{"formula": "BaCaAu2AsP", "sg": "C2/m, no. 12", "xc": "r²SCAN", "mean distance from As to its 3 nearest neighbours [Å]": 2.621, "mean distance from P to its 3 nearest neighbours [Å]": 2.488}